First-principles data

We ran r2SCAN+U shifted to the HSE06 gap on NiMn$_{5}$O$_{4}$(BO$_{3}$)$_{2}$ (space group Pmc2$_{1}$) and found that its calculated offset of the absorption onset above the band gap is 0.18 eV, its direct absorption onset at α = 10 μm⁻¹ is 1.74 eV and its ideal solar cell efficiency for a 0.5 μm thick absorber with direct absorption only is 25.3 %.

When ZrS$_{2}$IBr (space group P$\bar{1}$) is calculated with r2SCAN+rVV10 shifted to the HSE06 gap, the calculated offset of the absorption onset above the band gap is 0.11 eV, the direct absorption onset at α = 10 μm⁻¹ is 3.18 eV, the direct-transition absorption coefficient α(589 nm) is 0.00 per μm and the ideal solar cell efficiency for a 0.5 μm thick absorber with direct absorption only is 15.3 %.

We ran r2SCAN+rVV10 shifted to the HSE06 gap on AsS$_{2}$ (space group C2) and found that its calculated offset of the absorption onset above the band gap is 0.32 eV, its direct absorption onset at α = 10 μm⁻¹ is 3.20 eV, its direct-transition absorption coefficient α(589 nm) is 0.00 per μm and its ideal solar cell efficiency for a 0.5 μm thick absorber with direct absorption only is 5.7 %.

We ran r2SCAN+rVV10 shifted to the HSE06 gap on KI2 (space group C2/m) and found that its calculated offset of the absorption onset above the band gap is 0.01 eV, its direct absorption onset at α = 10 μm⁻¹ is 2.42 eV, its direct-transition absorption coefficient α(589 nm) is 0.00 per μm and its ideal solar cell efficiency for a 0.5 μm thick absorber with direct absorption only is 14.4 %.

We ran r2SCAN shifted to the HSE06 gap on Li$_{3}$Sc$_{3}$TiSe$_{8}$ (space group R$\bar{3}$m) and found that its calculated offset of the absorption onset above the band gap is 0.04 eV, its direct absorption onset at α = 10 μm⁻¹ is 2.20 eV, its direct-transition absorption coefficient α(589 nm) is 8.8 per μm and its ideal solar cell efficiency for a 0.5 μm thick absorber with direct absorption only is 32.1 %.

We ran r2SCAN shifted to the HSE06 gap on LiPaCS (space group R$\bar{3}$m) and found that its calculated offset of the absorption onset above the band gap is 0.60 eV, its direct absorption onset at α = 10 μm⁻¹ is 1.80 eV, its direct-transition absorption coefficient α(589 nm) is 14 per μm and its ideal solar cell efficiency for a 0.5 μm thick absorber with direct absorption only is 19.7 %.

When Ag$_{3}$In$_{2}$(AsO$_{4}$)$_{3}$ (space group C2/c) is calculated with r2SCAN shifted to the HSE06 gap, the calculated offset of the absorption onset above the band gap is 0.81 eV, the direct absorption onset at α = 10 μm⁻¹ is 4.86 eV, the direct-transition absorption coefficient α(589 nm) is 0.20 per μm and the ideal solar cell efficiency for a 0.5 μm thick absorber with direct absorption only is 9.5 %.

When BaMgTe$_{2}$ (space group Pnma) is calculated with r2SCAN+rVV10 shifted to the HSE06 gap, the calculated offset of the absorption onset above the band gap is 0.78 eV, the direct absorption onset at α = 10 μm⁻¹ is 3.25 eV, the direct-transition absorption coefficient α(589 nm) is 0.11 per μm and the ideal solar cell efficiency for a 0.5 μm thick absorber with direct absorption only is 7.6 %.